First-principles data

1. La6RuBi2 [P-62m]: r2SCAN+rVV10 plasma energy ħω_p 1.70 eV, rms band velocity at the Fermi level 2.17 ×10⁵ m/s, ρλ 40.6 ×10⁻¹⁶ Ω m², minimum plasma frequency 1.53 eV, maximum plasma energy ħω_p 2.00 eV, figure of merit ρλ along the optimal transport axis 30.5 ×10⁻¹⁶ Ω m²